formula; symmetry; case; method; a-axis lattice thermal conductivity [W m-1 K-1]; lattice thermal conductivity along [010] [W m-1 K-1]; lattice thermal conductivity along [001] [W m-1 K-1]
CoMn2O6; C2/m; at 300 K; r2SCAN+U+rVV10; 76; 180; 58